| crystal | space group | system | theory | volume [Å³/atom] |
|---|---|---|---|---|
| tetragonal Rb₂TeCl₄I₂ | #87 | - | PBEsol | 35.0 |
| 2H-WTe₂ | - | ε_[0001] = +1%, uniaxial | r²SCAN+rVV10 | 26.1 |
| tetragonal Ca-Pd-Au compound CaPdAu₆ | #139 | - | PBEsol | 17.4 |
| MgInGaO4 | R3m | - | r2SCAN | 11.6 |
| trigonal BaGeTeO₆ | #149 | - | r2SCAN | 14.7 |
| monoclinic C₁₀H₁₈N₂O₈Zn | #14 | - | r²SCAN+rVV10 | 9.0 |
| rhombohedral scandium indium selenide ScInSe₂ | #166 | - | PBEsol | 24.2 |
| Ba2SrBi2 | P4/mbm | - | r²SCAN+rVV10 | 41.6 |